Formula; Space group; Method; Result
monoclinic Ba₃Ce₂ZrAs₆; C2/m; r²SCAN+rVV10; unit cell volume (Z = 2) 703.9 Å³
cubic ZnNi₂O₄; Fd-3m; r²SCAN; "unit cell volume 546.6 Å³; number of formula units Z 8"
orthorhombic Sr₂SnTiO₆; Pmm2; GGA-PBE; unit cell volume (Z = 1) 131.4 Å³
Ca2CoOsSi2; P-4m2; r²SCAN; unit cell volume (6 atoms) 115.0 Å³
hexagonal W₂CSi; P-6m2; PET-MAD-S 1.6 (machine-learned potential); unit cell volume (4 atoms) 50.00 Å³
Sr2IrPtGa4; Amm2; r²SCAN; "unit cell volume 345.4 Å³; number of atoms in the cell 16"
Ba3GaO; Pm-3m; r²SCAN; unit cell volume (5 atoms) 159.9 Å³
triclinic Cu₂GaAlSe₂S₂; P1; GGA-PBEsol; "unit cell volume (8 atoms) 157.5 Å³; volume per atom 19.69 Å³"